First-principles data

wurtz-kesterite Li2ZnSnS4 by r²SCAN => magnetic moment per formula unit 0.00 μB
intermetallic VReFe4 (F-43m) by LDA (VWN) (remark: another spin order may be lower) => magnetic moment per formula unit 4.30 μB
intermetallic FeAl5 (I4/mcm) by r²SCAN => total spin moment 0.00 μB per formula unit
intermetallic CsTl (I4/mmm) by PBE => total spin moment 0.00 μB per formula unit
rock-salt BaSe (Fm-3m) by r2SCAN+rVV10 => total spin moment per formula unit 0.00 μB
Ru3Ge2 (P4132) by r²SCAN => net moment 0.00 μB/formula unit
RbPa2P3 (P-3m1) by r²SCAN (remark: the magnetic order is undecided) => net magnetic moment 0.25 μB per formula unit
Ag2TiO3 (silver titanium oxide) (C2/m) by r2SCAN+rVV10 => net magnetic moment 0.00 μB per formula unit